Simulation summary

We ran r²SCAN+rVV10 on Cs8Au3I4 (C2/m) and found that its Bader volume averaged over Cs sites is 45.7 Å3, its Bader volume averaged over Au sites is 56.6 Å3 and its Bader volume averaged over I sites is 62.6 Å3.
When electrons in the conduction band of AgAuP3 (No. 12) is calculated with HSE06 + SOC, the Seebeck coefficient S at T = 300 K and doping concentration 1e+18 cm⁻³ is -349 uV/K, the Seebeck coefficient S at T = 300 K and doping concentration 1e+19 cm⁻³ is -164 uV/K and the Seebeck coefficient S at T = 300 K and doping concentration 1e+20 cm⁻³ is -44 uV/K.
When ordered Mg0.5Hg0.5Se (No. 160) is calculated with r²SCAN+rVV10, the frequency-pressure slope of the highest phonon mode is 9.9 cm-1/GPa, the Grüneisen parameter of the highest-frequency mode is 1.84, the lowest mode Grüneisen constant from 50 cm-1 upwards is 1.06 and the B is 51 GPa.
We ran r²SCAN on Pt5AuZn2 (No. 55) and found that its absorption cross section per particle volume (C_abs/V) for a small sphere immersed in water, 400 to 700 nm is 14 μm²/μm³ and its absorption cross section per particle volume (C_abs/V) for a small sphere immersed in water, 700 to 1350 nm is 4.6 μm²/μm³.
We ran r²SCAN on Li2SrSiS4 (No. 121) and found that its minimum silicon–sulfur bond distance d_min is 2.13 Å, its minimum lithium–sulfur bond distance d_min is 2.47 Å and its minimum strontium–sulfur bond distance d_min is 3.09 Å.
We ran r²SCAN+rVV10 on Na2PuZrTe4 (No. 10) and found that its absolute local spin moment on Pu including SOC is 4.85 μB and its absolute local spin moment on Zr including SOC is 0.51 μB.
When LiNpF6 (Fm-3m) is calculated with r²SCAN, the effective density of states in the valence band at 300 K is 9e+20 cm⁻³, the energy offset ΔE to the next same-spin valence band is 0.49 eV and the magnitude of the VBM offset between spin channels is 2.72 eV.
When a-Al0.7Ga0.3O1.29N0.14 on top of 4H-SiC is calculated with r²SCAN with hybrid band edges (remark: a learned potential made the glass), the valence band offset (barrier for holes) is 2.309 eV.
When In3S4 (C2/m) is calculated with r²SCAN, the density ρ is 4.92 g/cm³, the energy above the lowest-energy combination of other phases is 48 meV/atom, the E_coh per atom is 3.40 eV atom⁻¹ and the electronic density of states at the Fermi level N(EF) is 0.17 per eV per atom.
When Co5Ir (No. 12) is calculated with r²SCAN, the absolute local spin moment on Co including SOC is 2.09 μB, the absolute local spin moment on Ir including SOC is 0.80 μB and the spin contribution to the total magnetic moment with SOC is 10.73 μB per formula unit.
We ran r²SCAN on MgZn10Ga2 (No. 69) and found that its density of states at the Fermi energy is 0.25 per eV per atom.
When SrRuIrS6 (No. 149) is calculated with HSE06, the calculated VBM–CBM gap is 0.00 eV.
We ran r²SCAN and r²SCAN+rVV10 on AuCl (No. 141) and found that its optical dielectric constant is 5.24, its ionic permittivity is 0.45, its real part of the refractive index is 2.29, its birefringence Δn is 0.016, its electronic zero-frequency reflectivity R(0) is 0.154 and its αel is 6.78 Å³ per formula unit.
When RbCrP2O7 (P21/c) is calculated with r²SCAN+U, the minimum phosphorus–oxygen bond distance d_min is 1.49 Å, the minimum chromium–oxygen bond distance d_min is 1.94 Å and the minimum rubidium–oxygen bond distance d_min is 2.83 Å.
When the orthorhombic FeAl3Si2(001)/antifluorite K2Te(110) contact is calculated with r²SCAN+rVV10 with HSE06 band edges (remark: this method failed a lab check: a barrier's change between two metals on one substrate), the φBn is 0.977 eV and the φBp is 1.80 eV.
We ran HSE06 on CaCuRuGe2 (I-4m2) and found that its electronic density of states near the Fermi level (within about 0.2 eV) is 0.467 states/eV per atom, its GH is 49.44 GPa, its polycrystalline Young's modulus (Hill) is 127.1 GPa, its elastic tensor component C11 is 158.5 GPa, its elastic tensor component C12 is 58.96 GPa and its elastic tensor component C13 is 74.99 GPa.